* Dy2Rh3Si5 (space group Ibam, #72): r²SCAN real part of the relative permittivity at 633 nm 1.8, imaginary part of the relative permittivity at 633 nm 13
* NiRh2Al3 (space group P-3m1, #164), neutral antisite Ni on the Rh sublattice (Ni_Rh), 36-atom cell: r²SCAN mean density of states in a window of roughly ±0.4 eV centred on EF 0.504 states/eV per atom